## Mg3Cd2Se5 (space group I-4m2), in the Mg3Hg2Se5 lattice
r2SCAN meta-GGA results
remark: without LO-TO splitting
ω_max(Γ): 318 cm⁻¹

## Pb2NbO2(SeO3)2Cl (space group P2_1)
r2SCAN meta-GGA results
remark: without LO-TO splitting
ω_max(Γ): 909 cm⁻¹

## beta-PtO2 (space group Pnnm)
WC results
remark: without LO-TO splitting
ω_max(Γ): 704 cm⁻¹
experimental value: PtO2 (α, P-3m1): highest zone-centre phonon 560 cm⁻¹ (Eg, highest of Raman-active modes only, Raman scattering)

## Ag2CuSbSe4 (space group I-4)
PET-MAD-S 1.6 (machine-learned potential) results
remark: without LO-TO splitting
ω_max(Γ): 212 cm⁻¹

## Cs2KTiF6 (space group Immm)
r²SCAN+U results
remark: without LO-TO splitting
ω_max(Γ): 516 cm⁻¹

## Mg6GeO8 (space group Fm-3m), under an applied pressure of 12 GPa
DFT (PBEsol) results
remark: without LO-TO splitting
ω_max(Γ): 626 cm⁻¹

## ZrAgAl (space group P-6m2), -0.75% uniaxial deformation along [0001]
HSE06 hybrid DFT results
remark: without LO-TO splitting
ω_max(Γ): 302 cm⁻¹

## NiPdGaF6 (space group C2/c)
r²SCAN+U results
remark: without LO-TO splitting
ω_max(Γ): 538 cm⁻¹